We ran r2SCAN+rVV10 on trigonal CsYCdI$_6$ (No. 149) and found that its computed smallest direct gap is 2.96 eV and its computed E$_{gap}$ with SO coupling is 2.66 eV.
When Rb2Co2PtS4 (Fmmm) is calculated with r2SCAN, the computed smallest direct gap is 0.81 eV and the computed E$_{gap}$ with SO coupling is 0.70 eV.
When trigonal Ba$_3$CaCo$_2$O$_8$ (No. 164) is calculated with HSE06, the computed smallest direct gap is 3.16 eV.
When FeSn2(BO3)2 (C2/m) is calculated with HSE06, the computed smallest direct gap is 1.96 eV and the computed E$_{gap}$ with SO coupling is 1.89 eV.